With r2SCAN+rVV10 with HSE06 band edges, we obtain for orthorhombic BiF<sub>3</sub> (100) grown on orthorhombic GeS (100) a valence band discontinuity ΔE<sub>v</sub> (positive if higher in BiF<sub>3</sub>) of -2.92 eV.
Calculations on CaGeSeO<sub>6</sub> [P-6c2] (temperature: 300) with r²SCAN yield a maximum directional lattice thermal conductivity at room temperature from the Boltzmann transport equation with r2SCAN of 18.87 W/(m K), an average lattice thermal conductivity κ<sub>L</sub> at room temperature without isotope scattering (Boltzmann transport equation, r2SCAN) of 15.46 W/(m K), a four-phonon contribution to the total scattering rate of heat-carrying phonons at room temperature (BTE, r2SCAN) of 4.5 %, a phonon mean free path at 50% cumulative lattice thermal conductivity at room temperature (BTE, r2SCAN) of 50.7 nm, a r2SCAN-BTE κ<sub>l</sub> ∥ a at room temperature of 18.87 W/(m K) and a lattice thermal cond. κ<sub>latt</sub> ∥ b (T = 300 K, r2SCAN, Boltzmann eq.) of 18.87 W/(m K).
Calculations on WMoRh2 [Pmm2] with PBEsol yield a ΔE<sub>f</sub> of -0.2 eV/atom.
With r2SCAN with HSE06 band edges, we obtain for Cl replacing O in scandium aluminate perovskite (direct coordinates 0.46 0.25 0.62, Wyckoff symbol 4c) (remark: further charges may be stable) a zero-phonon line (ZPL) for hole capture at q = 0 of 5.64 eV, a structural relaxation energy after a defect of charge 0 captures a hole of 0.86 eV, an average phonon energy for hole capture in charge state 0 of 70 meV, a HR factor S, lower limit (h⁺ capture, charge state 0) of 12.4, a classical barrier for nonradiative hole capture in charge state 0 of 6.62 eV and an emission peak energy for radiative hole capture in charge state 0 of 4.77 eV.
With HSE06, we obtain for Na<sub>2</sub>Sr<sub>3</sub>ThS<sub>6</sub> [C2/m] a theoretical E<sub>g</sub>^dir of 3.77 eV, a theoretical E<sub>g</sub>^SOC of 3.50 eV and a theoretical E<sub>g</sub>^dir (with SOC) of 3.74 eV.
With r²SCAN, we obtain for Y2CoPt3Al4 [P-4m2] a ρλ along the worst axis of 30.8 ×10⁻¹⁶ Ω m².
With HSE06 + spin-orbit coupling, we obtain for Hf2Se3S3 [Pm] a Seebeck coefficient at zero doping and T = 900 K of -94 μV K⁻¹.
With r²SCAN, we obtain for HfFe [Pm-3m] a Hf 5d partial density of states at the Fermi level per eV per Hf atom of 0.19 and a Fe 3d partial density of states at the Fermi level per eV per Fe atom of 0.36.
Calculations on CsRb2YI6 [R3] with r2SCAN+rVV10 yield a hull distance of 63 meV per atom, a cohesive energy (E<sub>coh</sub>) of 3.22 eV/atom, a ρ of 3.72 g cm⁻³ and a formation energy per atom including spin-orbit coupling of -1.649 eV/atom.
With r2SCAN+rVV10 with HSE06 band edges, we obtain for the α-Ta (110)/trigonal Te (10-10) interface (remark: this method failed a lab check: a barrier's change between two metals on one substrate) an n-SBH of 0.42 eV and a p-SBH of -0.01 eV.
With PBEsol, we obtain for B1 indium phosphide (biaxially strained by -1.5% in the (001) plane) a density of states within about 0.2 eV of the Fermi energy of 0.510 states/eV per atom, a mean carrier speed at the Fermi energy of 7.560 10⁵ m/s, an energy difference ΔE with respect to the unstrained lattice of 5.462 meV per atom and a mean in-plane normal stress in the tension-positive convention of -2.995 GPa.
Calculations on Y<sub>4</sub>MgIr [F-43m] with r²SCAN yield an electric field gradient V<sub>zz</sub> at Mg of -0.23 ×10²¹ V/m², an asymmetry parameter η of the Mg EFG tensor of 0.00, a size of the Mg NMR quadrupolar coupling C<sub>Q</sub> of 1.12 MHz and a max. NQR freq. (Mg) of 0.335 MHz.
Calculations on Cs<sub>2</sub>LiLuSb<sub>2</sub> [Ibam] with r2SCAN+rVV10 yield an elastic tensor component C<sub>44</sub> of 5.0 GPa, an elastic tensor component C<sub>55</sub> of 13.3 GPa and an elastic tensor component C<sub>66</sub> of 6.1 GPa.
With r2SCAN with HSE06 band edges, we obtain for Zr on Al's site in YAG (Y3Al5O12) [Ia-3d] (site 16a at 0 0 0) (remark: further charges may be stable) an emission FWHM at room temperature for hole capture in charge state 0 of 0.72 eV.
Calculations on Fe<sub>3</sub>In [Pm-3m] with r²SCAN yield a G of 36 GPa and an elastic modulus of 98 GPa.
With r²SCAN, we obtain for Sr<sub>2</sub>CaMg<sub>2</sub> [P4/mbm] a real part of the relative permittivity at 633 nm of -9.5 and an imaginary permittivity ε″ at 633 nm of 3.3.
With r2SCAN+rVV10, we obtain for C<sub>12</sub>H<sub>8</sub>Br<sub>2</sub>S [Pc] a hole effective mass along the a axis of 2.0 m₀, an out-of-plane hole effective mass (⊥ ab) of 25 m₀ and a m*<sub>h</sub>,b of 25 m₀.
Calculations on Nb<sub>5</sub>Mo<sub>3</sub> [P4/mmm] (biaxially strained by +2% in the (100) plane) with r²SCAN (remark: without LO-TO splitting) yield an ω<sub>max</sub>(Γ) of 239 cm-1.
Calculations on Rb<sub>2</sub>NaAlH<sub>6</sub> [Fm-3m] with r²SCAN yield an electric field gradient V<sub>zz</sub> at Rb of 0.00 ×10²¹ V/m², an electric field gradient V<sub>zz</sub> at Na of 0.00 ×10²¹ V/m², an electric field gradient V<sub>zz</sub> at Al of 0.00 ×10²¹ V/m², an electric field gradient V<sub>zz</sub> at H of 0.59 ×10²¹ V/m², an asymmetry parameter η of the H EFG tensor of 0.00 and a size of the H NMR quadrupolar coupling C<sub>Q</sub> of 0.041 MHz.
Calculations on CsPr<sub>2</sub>Ag<sub>3</sub>Te<sub>5</sub> [Cmcm] (300 K) with r2SCAN+rVV10 yield a κ<sub>L</sub>,a of 0.97 W/(m K), a lattice thermal conductivity κ<sub>l</sub> in the b direction of 0.56 W/(m K) and a phonon thermal conductivity parallel to c of 0.69 W/(m K).
With r²SCAN, we obtain for GaAl2BP4 [R3m] a theoretical E<sub>g</sub> of 1.2 eV.
Calculations on RbLiMnI<sub>4</sub> [I-4] with r2SCAN+U+rVV10 yield a size of the Li NMR quadrupolar coupling C<sub>Q</sub> of 0.024 MHz, a max. NQR freq. (Li) of 0.012 MHz, an electric field gradient V<sub>zz</sub> at Mn of 7.25 ×10²¹ V/m², an asymmetry parameter η of the Mn EFG tensor of 0.00, a size of the Mn NMR quadrupolar coupling C<sub>Q</sub> of 57.8 MHz and a max. NQR freq. (Mn) of 17.3 MHz.
Calculations on the (210) surface of AgCuIn10S16 [P-4m2] with r²SCAN (remark: perhaps lowered by a distortion) yield a γ<sub>surf</sub> of 0.5 J/m2.
Calculations on C<sub>10</sub>H<sub>6</sub>O<sub>2</sub>S<sub>2</sub> [P2<sub>1</sub>/c] with r2SCAN+rVV10 yield a ΔE<sub>f</sub> of -0.1 eV/atom.